DFT results

Compound  Space group  System  Functional  Result
MgCuGa  I4mm  -  LDA  D(E) averaged from about 0.2 eV below to about 0.2 eV above E_F 0.291 states/eV per atom; average Fermi velocity 10.39 10⁵ m/s
Si₁.₈₈₉Ge₁.₁₁₁N₄  P6₃/m  random substitutional alloy  HSE06  theoretical band-gap energy (incl. SOC) 5.16 eV; theoretical minimum direct band gap 5.27 eV
NaMnTiS4  P2/m  -  r2SCAN  ⟨q_Bader⟩(Na) 0.87 e; ⟨q_Bader⟩(Mn) 1.35 e; ⟨q_Bader⟩(Ti) 1.87 e; ⟨q_Bader⟩(S) -1.02 e
InSbO₄ (indium antimonate)  P2₁/c  Sn_{In}  HSE06  trap level E_t − E_v (+/0) 2.71 eV; trap depth E_c − E_t (+/0) 0.02 eV
LiZrSn  P4/nmm  -  r2SCAN  ΔE_f -0.49 eV per atom
Au(O₂)F  C222₁  -  r²SCAN+rVV10  E_above_hull 145 meV per atom; E_coh per atom 2.96 eV per atom; crystal density 7.65 g/cm3; SOC-corrected formation energy -0.367 eV per atom
TaRhSn  F-43m  -  r2SCAN  m_e* (DOS) 0.73 m_e; effective density of states for electrons at room temperature 1.6e+19 cm^-3; splitting between the lowest and second-lowest conduction bands 0.22 eV; hole effective mass 1.1 m_e; hole density-of-states effective mass 3.3 m_e; VB effective density of states at room temperature 1.5e+20 cm^-3
Ni₃ZnGa₂  P4/mmm  -  r2SCAN  bare intraband plasma frequency ħω_p 6.63 eV; unscreened plasma energy (minimum over polarisation directions) 6.42 eV; energy of the lowest plasmon mode 15.40 eV; plasmonic figure of merit −ε′/ε″ at 633 nm 0.34; percentage of solar radiation absorbed by an opaque slab 38 %; daylight transmittance of a 10 nm film 42 %